DFT results

orthorhombic CdCu2SiTe2Se2 in Fmm2 | r2SCAN+rVV10 | K/G 2.59 | longitudinal speed of sound 4.06 km/s | vt 2.05 km/s | mean acoustic wave velocity 2.30 km/s | θD 235 K | minimum phonon thermal conductivity 0.53 W/m·K